DFT results

We ran r²SCAN+U on NiTiO$_3$ (nickel titanium oxide) in P1 and found that its electron density of states mass is 8.0 m_e, its effective density of conduction states at 300 K is 5.7e+20 per cm³, its distance to the next conduction band of its spin is 0.01 eV, its distance to the conduction bottom of the other spin is 0.05 eV, its hole mass is 9.0 m_e and its hole density of states mass is 4.4 m_e.

We ran r²SCAN+rVV10 on Sr3N in P63/mcm and found that its field gradient Vzz (Sr) is 10.9 ×10²¹ V/m², its field gradient's asymmetry (Sr) is 0.45, its quadrupole coupling size (Sr) is 80.1 MHz, its highest NQR line (Sr) is 13.1 MHz, its field gradient Vzz (N) is -2.43 ×10²¹ V/m² and its field gradient's asymmetry (N) is 0.00.